Computed values

Q: What does GGA-PBEsol give for ScFeO3 in #160 (remark: other calculations of this phase find no net moment)?
A: The magnetic moment is 2.51 μB/formula unit.